r2SCAN gives MoN in P-6m2 a cell volume V (Z = 5) of 100.2 Å³.
r2SCAN predicts that TaWCN in R3m has a cell volume V (hexagonal axes, Z = 3) of 130.4 Å³.
CHGNet 0.3.0 (machine-learned potential) gives Li (lithium metal) in I4/mmm (remark: doubtful) a cell volume V (2 atoms) of 41.25 Å³ and a volume per atom of 20.62 Å³.
PBE predicts that CuPt-ordered Ga2AsSb has a cell volume V (hexagonal axes) of 323.0 Å³, a number of formula units Z of 3 and a volume per atom of 26.92 Å³.
MACE-MPA-0+D3(BJ) (machine-learned potential) gives the tin zirconium oxide SnZrO3 in P4mm a cell volume V of 74.54 Å³, a number of atoms in the cell of 5 and a volume per atom of 14.91 Å³.
r2SCAN gives the silver oxide Ag44O15 in P-42m a cell volume V of 1038 Å³ and a number of formula units Z of 1.
r2SCAN+SOC predicts that the hafnium tin zirconium nitride HfSn3Zr4N2 in Fmmm has a cell volume V (Z = 4) of 778.2 Å³ and a volume per atom of 19.45 Å³.
HSE06 predicts that alpha-tin monoselenide in Pnma has a cell volume V of 222.8 Å³, a number of atoms in the cell of 8 and a volume per atom of 27.85 Å³.